Compound; Space group; Functional; Result
AlOCl; No. 59; PBE+D3; volume of the unit cell (6 atoms) 90.52 Å³
Al3NAs2; No. 156; DFT (LDA); "unit cell volume 107.2 Å³; number of formula units Z 1"
MnFe5B3; No. 140; DFT (r2SCAN); "cell volume V 341.6 Å³; number of atoms in the cell 36"
TiZrC; No. 156; PET-OMAD-S (machine-learned potential); unit cell volume (Z = 1) 44.78 Å³
α-Zr; -; CHGNet 0.3.0 (machine-learned potential); "unit cell volume 46.91 Å³; number of atoms in the cell 2; volume per atom 23.45 Å³"
BaPtO3; C2/m; DFT (r2SCAN); "cell volume V 874.8 Å³; number of atoms in the cell 60"
NaSbP2S6; No. 4; r2SCAN+rVV10; conventional cell volume (Z = 2) 453.2 Å³
Hg3O(SO4); Cm; DFT (r2SCAN); "volume of the unit cell 311.0 Å³; number of atoms in the cell 18"
CsAsTeO6; P312; hybrid DFT (HSE06); volume of the unit cell (Z = 1) 150.4 Å³
thortveitite-type In2Si2O7; -; SevenNet-l3i5 (machine-learned potential); unit cell volume (22 atoms) 273.1 Å³
wurtzite CdS; -; SevenNet-l3i5+D3(BJ) (machine-learned potential); unit cell volume (Z = 2) 101.1 Å³
ZnInF6; No. 148; DFT (r2SCAN); volume of the unit cell (hexagonal axes, 24 atoms) 320.9 Å³
Sr2Zn2In2CdGa3; No. 5; PET-OMat-S (machine-learned potential); "unit cell volume 485.7 Å³; number of formula units Z 2"
BaBi2; No. 12; r2SCAN+SOC; unit-cell volume (Z = 4) 486.5 Å³
YGaN2; No. 166; DFT-PBEsol; volume of the conventional unit cell (hexagonal axes, 12 atoms) 141.7 Å³
Rb3NpO4; No. 13; DFT (r2SCAN); cell volume (Z = 2) 320.5 Å³